formula & space group & case & method & result \\
\hline
rhombohedral LaAlO3 & R-3c & Zr on La's site & DFT-HSE06 & free-to-bound emission linewidth at 300 K (hole capture in charge state 0) 0.70 eV \\
Mg$_{13}$Ir$_3$ & R$\bar{3}$c & (10$\bar{1}$1) surface, a half-occupied layer of Mg termination above Mg, Ir, 3 Mg, Ir, Mg, 2 Mg, Mg, Mg$_2$Ir, Mg and 2 Mg & DFT-r2SCAN & work function 3.65 eV \\